[SOGGA] PtNi3S6 (R32) (remark: doubtful: it includes the strain energy of another functional's geometry): energy relative to the R3 order = 4.925 meV/atom